First-principles data

Crystal	Space group	Theory	Remark	Result
PdAgZnGa	F-43m	r²SCAN	-	unit cell volume (16 atoms) 239.7 Å³
Bi4Sb2STe8	C2/m	rVV10	-	cell volume V 1032 Å³; number of formula units Z 2; volume per atom 34.41 Å³
K2NaRuO5	P31	r²SCAN	-	conventional cell volume 422.6 Å³; number of atoms in the cell 27
Ba2AlNbSe6	P4/mmm	PET-OMat-S (machine-learned potential)	-	cell volume V 269.5 Å³; number of atoms in the cell 10
Zr2TaNbO8F2	P2	HSE06	-	conventional cell volume 185.2 Å³; number of formula units Z 1
ordered Sn0.5Ge2.5N4	Pm	PBEsol	-	cell volume V (14 atoms) 181.9 Å³; volume per atom 12.99 Å³
SiHIF2	P21	r²SCAN+D4	-	unit cell volume 212.6 Å³; number of formula units Z 2; volume per atom 21.26 Å³
La4Ag2GaAl	R-3m	r²SCAN	-	volume of the conventional unit cell (hexagonal axes) 669.8 Å³; number of formula units Z 3; volume per atom 27.91 Å³
lanthanum chromite	Imma	PBEsol	-	unit cell volume (Z = 4) 227.1 Å³
AlSc2CSn	P4/mmm	PBEsol	-	unit cell volume (5 atoms) 83.38 Å³; volume per atom 16.68 Å³
manganese metagermanate perovskite	-	r²SCAN+U	-	unit cell volume 194.2 Å³; number of formula units Z 4; volume per atom 9.710 Å³
Co3GaSnS2	R-3m	PBE	-	cell volume V (hexagonal axes, 21 atoms) 312.7 Å³
Ti6RhTe2	P-62m	SCAN	-	conventional cell volume 159.0 Å³; number of atoms in the cell 9
sodium magnesium hydride	R-3c	r²SCAN	-	unit cell volume (hexagonal axes) 330.9 Å³; number of atoms in the cell 30; volume per atom 11.03 Å³
Mg3FeInN4	Pc	r²SCAN	-	cell volume 927.4 Å³; number of formula units Z 8
Ba4V6MoO16	Fmm2	PBE+U	-	conventional cell volume (108 atoms) 2208 Å³
La2Mg2Te5	Pm	r²SCAN+rVV10	-	cell volume V 2454 Å³; number of atoms in the cell 72
MgCu4S3Te2	R3m	MACE-MPA-0 (machine-learned potential)	-	volume of the unit cell (hexagonal axes, 30 atoms) 655.6 Å³; volume per atom 21.85 Å³
silicon monoselenide	P63mc	BEEF-vdW	-	conventional cell volume 110.7 Å³; number of atoms in the cell 4; volume per atom 27.67 Å³
Li13Cr5O18	C2	r²SCAN+U+rVV10	-	cell volume V (Z = 4) 1182 Å³
Pb2TiHfO6	Pmm2	optB88-vdW	-	unit cell volume 137.4 Å³; number of atoms in the cell 10
LiH3NCl	P21	HSE06+D3	-	volume of the unit cell (Z = 2) 139.0 Å³
LaIr3B2	P6/mmm	PBEsol	-	cell volume V 81.78 Å³; number of formula units Z 1
Cd2Hg2SeTe3	P3m1	HSE06	-	unit cell volume 271.0 Å³; number of formula units Z 1
cadmium selenide	Cmcm	rev-vdW-DF2	-	volume of the unit cell 200.6 Å³; number of formula units Z 4; volume per atom 25.07 Å³
Mg2Y2AgAu3	I4mm	vdW-DF	-	unit cell volume 341.2 Å³; number of atoms in the cell 16
NbPtS4	P2/m	r²SCAN+D3(BJ)	-	cell volume V (Z = 1) 118.0 Å³
TlHF2	I4/mcm	r²SCAN	-	cell volume (16 atoms) 244.4 Å³
SrCaCoN2	C2/m	r²SCAN	-	unit cell volume 330.2 Å³; number of formula units Z 4
CaMg3O12	C2	r²SCAN	-	conventional cell volume 319.9 Å³; number of formula units Z 2; volume per atom 9.997 Å³
Fe3Cu2	R-3m	PBEsol	not the ground state	volume of the unit cell (hexagonal axes, Z = 3) 159.8 Å³
MoZn3	P63/mmc	PBEsol	-	cell volume (Z = 2) 111.2 Å³; volume per atom 13.90 Å³